Simulation summary

WCo8 [I4/mmm]; r2SCAN-L; D(E) averaged from about 0.4 eV below to about 0.4 eV above EF: 1.191 states/eV per atom; spin polarization P close to the Fermi level: -59.76 %; largest atomic spin magnetic moment: 1.441 μ_B
PtAg3 [Pm-3m]; PBEsol; D(E) averaged from about 0.4 eV below to about 0.4 eV above EF: 0.361 states/eV per atom
Cu4In3Sn3Sb2 [R3m]; LDA; D(E) averaged from about 0.4 eV below to about 0.4 eV above EF: 0.403 states/eV per atom
Ti3Se4 [P63/m], Rh substituting for Ti, on 1 of 12 sublattice sites; vdW-DF2; D(E) averaged from about 0.4 eV below to about 0.4 eV above EF: 0.743 states/eV per atom